DFT results

Calculations on glassy (Hf0.76Ti0.14Zr0.1)O2 with r²SCAN+rVV10 (remark: a learned potential made the glass) yield a volumetric mass density of 8.333 g/cm³, a Young's modulus E of 150.473 GPa, a mean cation coordination number of 6.332, a bond length (mean) of 2.091 angstrom and a formation energy per atom of -3.664 eV per atom. With r²SCAN, we obtain for SrZnGa2S5 (Pna2_1) a ρ_calc of 3.62 g/cm³, a formation energy ΔEcp relative to the most competing phases of 82 meV atom⁻¹ and an E_coh of 3.84 eV per atom. Calculations on Na15Nd12Bi7O36 (P1) with r²SCAN+rVV10 yield a ρ_calc of 6.21 g/cm³ and a formation energy ΔEcp relative to the most competing phases of 60 meV atom⁻¹. With r²SCAN, we obtain for TlGaO2 (R32) a ρ_calc of 8.13 g/cm³, a formation energy ΔEcp relative to the most competing phases of -17 meV atom⁻¹ and an E_coh of 4.22 eV per atom. With r²SCAN, we obtain for Lu2IrAl3 (P6_3/mmc) a ρ_calc of 9.51 g/cm³, a formation energy ΔEcp relative to the most competing phases of -17 meV atom⁻¹, an E_coh of 5.27 eV per atom and a total density of states (TDOS) at EF of 0.36 per eV per atom. Calculations on glassy iron-boron-phosphorus (56 at.% Fe, 20 at.% B and 24 at.% P) with r²SCAN (remark: a learned potential made the glass) yield a volumetric mass density of 6.349 g/cm³, a ⟨CN⟩ of 10.415, a bond length (mean) of 2.393 angstrom and a formation energy per atom of -0.067 eV per atom. Calculations on Ca4HfAs4 (Cmc2_1) with r²SCAN yield a ρ_calc of 4.43 g/cm³ and an E_coh of 4.22 eV per atom. With r²SCAN+rVV10, we obtain for amorphous In40Sn34Si26 oxide (remark: a learned potential made the glass) a density d of 5.63 g/cm³. With r²SCAN, we obtain for Ti24BN15 (R3) (spin-restricted) a ρ_calc of 5.05 g/cm³, an E_coh of 6.30 eV per atom and a total density of states (TDOS) at EF of 0.454 per eV per atom. Calculations on CaAsOF5 (P1) with r²SCAN yield a ρ_calc of 3.46 g/cm³, a formation energy ΔEcp relative to the most competing phases of 78 meV atom⁻¹ and an E_coh of 4.30 eV per atom. Calculations on HgGa2S2 (P-3m1) with r²SCAN+rVV10 yield a ρ_calc of 6.01 g/cm³, a formation energy ΔEcp relative to the most competing phases of 7 meV atom⁻¹, an E_coh of 3.20 eV per atom and a total density of states (TDOS) at EF of 0.07 per eV per atom. With r²SCAN, we obtain for CuPS3 (P4_2/mnm) a ρ_calc of 3.01 g/cm³, a formation energy ΔEcp relative to the most competing phases of -7 meV atom⁻¹ and an E_coh of 3.54 eV per atom. Calculations on Cs2ZnCl3F2 (Amm2) with r²SCAN yield a ρ_calc of 3.611 g/cm³, a mean nearest-neighbour distance of 2.394 angstrom, a unit-cell edge length a of 4.282 angstrom, a b of 9.469 angstrom, a c-axis length of 10.79 angstrom and an average F nearest-neighbor distance of 2.032 angstrom. Calculations on amorphous Sb25Ge21Se54 with r²SCAN+rVV10 (remark: a learned potential made the glass) yield a density d of 4.97 g/cm³. With r²SCAN, we obtain for PaSc2Fe (Pnma) a ρ_calc of 7.24 g/cm³, a formation energy ΔEcp relative to the most competing phases of -10 meV atom⁻¹, an E_coh of 4.85 eV per atom and a total density of states (TDOS) at EF of 1.00 per eV per atom. With r²SCAN+rVV10, we obtain for La5Ni2PtGa2Si3BrF (P3m1) a ρ_calc of 6.72 g/cm³, a formation energy ΔEcp relative to the most competing phases of 54 meV atom⁻¹ and a total density of states (TDOS) at EF of 0.54 per eV per atom. With r²SCAN, we obtain for Y3ScO6 (R-3) a ρ_calc of 4.80 g/cm³, a formation energy ΔEcp relative to the most competing phases of -5 meV atom⁻¹ and an E_coh of 7.22 eV per atom. Calculations on amorphous Ge42Se30S28 with r²SCAN+rVV10 (remark: a learned potential made the glass) yield a density d of 3.94 g/cm³. With r²SCAN, we obtain for Ti6AlSn (P-3m1) (2 + 2 superlattice) a ρ_calc of 5.215 g/cm³, a mean nearest-neighbour distance of 2.853 angstrom, a unit-cell edge length a of 5.824 angstrom, a c-axis length of 9.386 angstrom, an average bond length from Sn to its 12 closest atoms of 2.915 angstrom and an average bond length from Al to its 12 closest atoms of 2.879 angstrom. With r²SCAN+rVV10, we obtain for glassy Si38.6O30.1N31.3 (remark: a learned potential made the glass) a volumetric mass density of 2.740 g/cm³, a Young's modulus E of 157 GPa, a mean cation coordination number of 3.99, a bond length (mean) of 1.694 angstrom and a formation energy per atom of -1.85 eV per atom. Calculations on Cu2CSe3 (C2) with r²SCAN+rVV10 yield a ρ_calc of 5.48 g/cm³, a formation energy ΔEcp relative to the most competing phases of 113 meV atom⁻¹, an E_coh of 4.04 eV per atom and a total density of states (TDOS) at EF of 0.24 per eV per atom. Calculations on melt-quenched amorphous iron-zirconium-silicon (76 at.% Fe, 12 at.% Zr and 12 at.% Si) with r²SCAN (remark: a learned potential made the glass) yield a volumetric mass density of 7.144 g/cm³, a ⟨CN⟩ of 12.475, a bond length (mean) of 2.657 angstrom and a formation energy per atom of -0.058 eV per atom. With r²SCAN, we obtain for RbAg3Al2 (Cmcm) a ρ_calc of 5.57 g/cm³, a formation energy ΔEcp relative to the most competing phases of -22 meV atom⁻¹, an E_coh of 2.85 eV per atom and a total density of states (TDOS) at EF of 0.27 per eV per atom. Calculations on Ca4V2O9 (P-3c1) with r²SCAN yield a ρ_calc of 3.61 g/cm³, a formation energy ΔEcp relative to the most competing phases of 125 meV atom⁻¹ and an E_coh of 5.86 eV per atom.